First-principles data

NiSO4·H2O (space group C2/c); r2SCAN+U; spin magnetic moment of Ni 1.73 Bohr magnetons
inverse spinel nickel ferrite (space group Imma); HSEsol; spin magnetic moment of Ni 1.65 Bohr magnetons; spin magnetic moment of Fe 3.96 Bohr magnetons; vs experiment: NiFe2O4 (Fd-3m): ordered moment 2.22 μB (for Ni, octahedral site, neutron diffraction), ordered moment 4.73 μB (for Fe, octahedral site, neutron diffraction)
tetragonal trinickel phosphide; r2SCAN+D4; spin magnetic moment of Ni 0.00 Bohr magnetons
cubic perovskite potassium nickel trifluoride; rev-vdW-DF2; spin magnetic moment of Ni 1.52 Bohr magnetons; vs experiment: ordered moment 2.2 μB (cubic, for Ni, 4.2 K)
Ni₂VGa (space group Fm-3m); HSE06 hybrid DFT; spin magnetic moment of Ni 0.91 Bohr magnetons; spin magnetic moment of V 2.03 Bohr magnetons